Q: What does r2SCAN with spin–orbit coupling give for triclinic YCuMo$_{2}$O$_{8}$ [No. 1]?
A: The band gap E$_{g}$ including spin-orbit coupling (r2SCAN) is 0.88 eV.